[PBEsol] orthorhombic Sn2Au (Pnnm): unit cell volume = 148.7 Å³, number of atoms in the cell = 6, volume per atom = 24.78 Å³